First-principles data

NaCl-type thorium monocarbide was studied in r²SCAN, where its unit cell volume (8 atoms) equals 154.5 Å³.
cubic lead hafnium titanium oxide (Pb2HfTiO6) (Fm-3m) was studied in AM05, where its cell volume equals 514.9 Å³ and its number of formula units Z equals 4.
Within HSE06+D3(BJ), rhombohedral MgAcSiBr (R-3m) is found to have a unit-cell volume (hexagonal axes) of 699.3 Å³ and a number of formula units Z of 6.
Within r²SCAN+rVV10, Bi2InTe3 (P3m1) is found to have a unit cell volume of 623.0 Å³ and a number of atoms in the cell of 18.
Within r²SCAN+rVV10, monoclinic rubidium tantalate is found to have a volume of the conventional unit cell of 658.4 Å³, a number of atoms in the cell of 40 and a volume per atom of 16.46 Å³.
monoclinic lanthanum magnesium nitride (La2Mg3N4) (P2_1/m) was studied in r²SCAN, where its unit cell volume (18 atoms) equals 269.1 Å³ and its volume per atom equals 14.95 Å³.
cubic Hf-Al compound HfAl7 (Fm-3m) was studied in HSE06, where its cell volume V (Z = 4) equals 540.0 Å³.
orthorhombic La-Rh compound LaRh (Cmcm) was studied in MACE-MPA-0 (a learned potential that was trained on PBE), at its own relaxed structure and not DFT's, where its unit-cell volume (Z = 4) equals 192.3 Å³.
Within rev-vdW-DF2, trigonal H2NiO2 (P-3m1) is found to have a unit cell volume of 38.02 Å³, a number of formula units Z of 1 and a volume per atom of 7.605 Å³.
Within PBEsol, tetragonal Co-Pd-Pt compound Co2Pd5Pt (I4/mmm) is found to have a volume of the conventional unit cell of 220.4 Å³ and a number of atoms in the cell of 16.
Within PBEsol, hexagonal magnesium lanthanum cadmium phosphide (Mg2LaCdP3) (P6_3/mmc) is found to have a unit cell volume of 327.6 Å³, a number of formula units Z of 2 and a volume per atom of 23.40 Å³.
orthorhombic CaB2C2 (Pnnm) was studied in HSE06, where its volume of the conventional unit cell (Z = 2) equals 109.5 Å³.
Within WC, rhombohedral silver calcium tin chloride (Ag2CaSnCl6) (R3) is found to have a conventional cell volume (hexagonal axes) of 776.0 Å³, a number of formula units Z of 3 and a volume per atom of 25.87 Å³.
wurtzite aluminum antimonide was studied in PBEsol+D3, where its unit cell volume (Z = 2) equals 116.3 Å³.
Within HSE06, orthorhombic calcium silver tin silicide (Ca3Ag6Sn5Si) (Fmm2) is found to have a cell volume V (60 atoms) of 1432 Å³ and a volume per atom of 23.87 Å³.
Within rVV10, monoclinic ReSeTe (Pm) is found to have a unit cell volume of 144.7 Å³ and a number of atoms in the cell of 6.
Li2CuN (Pnma) was studied in r²SCAN, where its unit-cell volume (Z = 4) equals 170.2 Å³.
Within r²SCAN, tetragonal LaYSbC2 (I4mm) is found to have a volume of the conventional unit cell (10 atoms) of 215.1 Å³.
Within r²SCAN+rVV10, TlGeSbO6 (P312) is found to have a volume of the conventional unit cell (9 atoms) of 106.2 Å³.
orthorhombic titanium tungsten molybdenum silicide (TiWMo2Si8) (Pmmm) was studied in HSEsol, where its cell volume V equals 158.6 Å³ and its number of formula units Z equals 1.
orthorhombic Cd3ZnTeS3 (Pmm2) was studied in MACE-MPA-0 (machine-learned potential), where its volume of the conventional unit cell equals 215.9 Å³, its number of atoms in the cell equals 8 and its volume per atom equals 26.98 Å³.
rhombohedral La-Au-Sn compound LaAu2Sn (R-3m) was studied in MACE-MPA-0 (machine-learned potential), where its unit-cell volume (hexagonal axes, 12 atoms) equals 288.4 Å³.
Sr4PbS5 (I4/m) was studied in PBEsol, where its volume of the conventional unit cell equals 530.3 Å³, its number of formula units Z equals 2 and its volume per atom equals 26.52 Å³.
Ba4SeS2Te (Pmmm) was studied in BEEF-vdW, where its volume of the conventional unit cell (8 atoms) equals 301.4 Å³ and its volume per atom equals 37.67 Å³.